Calculated properties

| Compound | Symmetry | Method | Effective electron mass m_n* in the direction of lowest mass [mₑ] | Heaviest principal electron mass [mₑ] | CB to CB+1 separation ΔE at the CBM k-point [eV] | Smallest vertical gap to the next band up among states near the conduction band edge [eV] | Absolute CBM offset between spin channels [eV] | Hole effective mass in the lightest direction [mₑ] |
|---|---|---|---|---|---|---|---|---|
| Ga2 Mg1 N4 Si1 | I-42m, No. 121 | r2SCAN+rVV10 | 0.27 | 0.32 | 0.54 | 0.51 | 0.00 | 0.82 |